Compound  Symmetry  Functional  Result
K₃Ag(SCN)₄  P2₁/c  r2SCAN  unit cell volume 1402 Å³; number of atoms in the cell 64; volume per atom 21.91 Å³
Nb-Pt-Zn compound Nb₂Pt₃Zn  P4/mmm  PBEsol  unit cell volume (Z = 1) 91.39 Å³